Task: estimate the r²SCAN result for Ba3Pd7In2 [C2/m].
Answer: unit cell volume (Z = 2) 525.7 Å³ and volume per atom 21.91 Å³

Task: estimate the GGA-PBEsol result for Sr2PdAuIn4 [Amm2].
Answer: unit-cell volume 390.1 Å³ and number of formula units Z 2

Q: What does r2SCAN+U give for ZnSn2VO6 [R3]?
A: The conventional cell volume (hexagonal axes, Z = 3) is 348.0 Å³.

Q: What does GGA-PBEsol give for Ti5C4N [Immm]?
A: The unit cell volume is 196.2 Å³, the number of atoms in the cell is 20 and the volume per atom is 9.808 Å³.